First-principles data

compound  symmetry  functional  result
Sc8ZnGa2  C2/m  r²SCAN  distance between the nearest scandium and zinc atoms 2.75 angstrom; distance between the nearest scandium and gallium atoms 2.78 angstrom
Ba2Pd6SbAs  R-3m  r²SCAN  distance between the nearest palladium and arsenic atoms 2.42 angstrom; distance between the nearest palladium and antimony atoms 2.61 angstrom; distance between the nearest barium and palladium atoms 3.33 angstrom
LaY₃S₄ (lanthanum yttrium sulfide)  Cmmm  r²SCAN  distance between the nearest yttrium and sulfur atoms 2.73 angstrom; distance between the nearest lanthanum and sulfur atoms 2.89 angstrom
Rb4U3PuO12  C2/m  r²SCAN+U  distance between the nearest uranium and oxygen atoms 2.06 angstrom; distance between the nearest plutonium and oxygen atoms 2.23 angstrom; distance between the nearest rubidium and oxygen atoms 3.05 angstrom